{"formula": "HfCrAs2", "sg": "No. 164", "xc": "HSEsol", "volume of the conventional unit cell [Å³]": 72.14, "number of atoms in the cell": 4, "volume per atom [Å³]": 18.04}
{"formula": "body-centered cubic Sr", "xc": "PET-OMat-S (machine-learned potential)", "volume of the conventional unit cell [Å³]": 107.5, "number of atoms in the cell": 2}
{"formula": "Zn2Cd3Se2Te3", "sg": "No. 160", "xc": "r2SCAN+D3(BJ)", "volume of the conventional unit cell (hexagonal axes) [Å³]": 882.4, "number of formula units Z": 3}
{"formula": "Cd2NaBO4", "sg": "No. 121", "xc": "HSE", "volume of the conventional unit cell [Å³]": 196.2, "number of formula units Z": 2}
{"formula": "CoSc2", "sg": "No. 140", "xc": "optB86b-vdW", "volume of the conventional unit cell [Å³]": 217.0, "number of formula units Z": 4}
{"formula": "NaYNiWO6", "sg": "P21", "xc": "r²SCAN", "volume of the conventional unit cell (Z = 2) [Å³]": 225.2}
{"formula": "CuKTe2", "sg": "No. 14", "xc": "r²SCAN", "volume of the conventional unit cell [Å³]": 530.1, "number of atoms in the cell": 16, "volume per atom [Å³]": 33.13}
{"formula": "In3GaSb2As2", "sg": "P3m1", "xc": "vdW-DF", "volume of the conventional unit cell [Å³]": 270.7, "number of formula units Z": 1}